* La₅Ga₂ (space group C2/c, #15): PET-OMat-S (machine-learned potential) (remark: doubtful: it relaxed to a cell whose proportions differ from the given one's by over 8%) cell volume V (28 atoms) 897.5 Å³, volume per atom 32.05 Å³
* AgRhSe2 (space group R3m): r2SCAN+rVV10 cell volume V (hexagonal axes, 12 atoms) 245.8 Å³
* CrCl2 (space group C2/m): r2SCAN+U+rVV10 cell volume V (Z = 2) 135.8 Å³
* LaYMn₂Co₂P₄ (space group C222, #21): DFT (PBEsol) cell volume V (20 atoms) 288.3 Å³
* Heusler Ru2MnGa (space group Fm-3m): r2SCAN+rVV10 cell volume V (Z = 4) 209.6 Å³
* LiSr₂CuH₆ (space group Pm-3m, #221): r2SCAN+rVV10 cell volume V 425.2 Å³, number of atoms in the cell 40, volume per atom 10.63 Å³
* Na₂InSn (space group P4/mmm, #123): r2SCAN+rVV10 cell volume V (Z = 1) 101.0 Å³, volume per atom 25.25 Å³
* SrPb₄SeS₄ (space group Imm2, #44): MACE-MPA-0 (machine-learned potential) cell volume V (Z = 2) 559.6 Å³